Q: What does r²SCAN give for a-W58Co27Ta15 (remark: a learned potential made the glass)?
A: The harmonic heat capacity (500 K) is 0.164 J/(g K) and the harmonic heat capacity (600 K) is 0.165 J/(g K).

Q: What does GGA-PBEsol give for the (100) surface of KCd2F5 (space group Immm) (7.0 Å film)?
A: The computed band gap is 3.39 eV.

Task: estimate the r²SCAN result for CaGa2Se2S2 (space group Cccm).
Answer: bulk over shear modulus 2.34, longitudinal sound speed 3.92 km/s, transverse sound speed 2.04 km/s, mean sound speed 2.29 km/s, Debye temperature 236 K and minimum lattice thermal conductivity 0.54 W/(m K)

Q: What does r²SCAN give for tetragonal YPd12Sn3 (space group P4/mmm, No. 123)?
A: The states at the Fermi level is 0.13 per eV per atom.

Task: estimate the r²SCAN result for tetragonal Pd5ZnSb (space group P4/mmm, No. 123).
Answer: states at the Fermi level 0.31 per eV per atom

Q: What does r2SCAN+U give for double perovskite Sr2CoUO6?
A: The mean Bader basin volume (Sr) is 16.4 Å³, the mean Bader basin volume (Co) is 9.3 Å³, the mean Bader basin volume (U) is 13.8 Å³ and the mean Bader basin volume (O) is 13.8 Å³.

Task: estimate the r²SCAN result for rhombohedral NaRhS2 (space group R3m, No. 160).
Answer: volume 17.9 Å³ per atom

Task: estimate the r2SCAN+rVV10 shifted to the HSE06 gap result for PaF5 (space group I4/m).
Answer: refractive index at long wavelengths 1.58, electronic permittivity 2.48, refractive index at 589 nm 1.59, birefringence at long wavelengths 0.094, birefringence at 589 nm 0.098 and Abbe number 65

Q: What does r2SCAN+U give for MgCrV(PO4)2F2 (space group P1)?
A: The nearest neighbours (P–O) is 1.51 Å, the nearest neighbours (V–O) is 1.87 Å, the nearest neighbours (Cr–F) is 1.88 Å and the nearest neighbours (Mg–F) is 1.94 Å.

Task: estimate the r2SCAN+U result for monoclinic W17O47 (space group P2/m, No. 10).
Answer: shear modulus 87 GPa

Q: What does r2SCAN+U give for La3Mo2O10 (space group P1)?
A: The bulk over shear modulus is 2.00, the longitudinal sound speed is 5.21 km/s, the transverse sound speed is 2.85 km/s, the mean sound speed is 3.18 km/s, the Debye temperature is 390 K and the minimum lattice thermal conductivity is 1.0 W/(m K).

Q: What does r²SCAN give for the (130) facet of tetragonal Tb4Se5 (space group I4/m, No. 87)?
A: The work function is 2.99 eV.

Task: estimate the r²SCAN result for ζ-Fe2N-type tungsten semicarbide.
Answer: resistivity rise at 300 K 0.38 % per K, resistivity at 77 K 5.3 μΩ cm, resistivity of 8nm wire along best of three axes at 300 K 37 μΩ cm, current weighted mean free path at 300 K 3.6 nm, Drude lifetime at 300 K 5.9 fs and electronic thermal conductivity by Wiedemann Franz at 300 K 22 W/(m K)

Q: What does GGA-PBEsol give for cubic Sr4BrCl7 (space group P-43m, No. 215)?
A: The highest zone-centre vibration of the computed cell is 199.7 cm⁻¹ and the energy of mixing from SrCl2 and SrBr2 in the Fm-3m structure is 6.754 meV/atom.

Task: estimate the r2SCAN+rVV10 result for the Pd(111)–MgAl2O4(001) interface (remark: this method failed a lab check: a work of adhesion's change between two substrates).
Answer: work of separation 0.95 J/m², work of adhesion (at most twice the metal's surface energy) 0.95 J/m² and contact angle 120 degrees

Task: estimate the r2SCAN+rVV10 result for melt-quenched amorphous HfO2-SiO2-La2O3 (32.4 mol% SiO2 and 11.7 mol% La2O3, balance HfO2) (remark: a learned potential made the glass).
Answer: harmonic heat capacity (500 K) 0.400 J/(g K) and harmonic heat capacity (600 K) 0.416 J/(g K)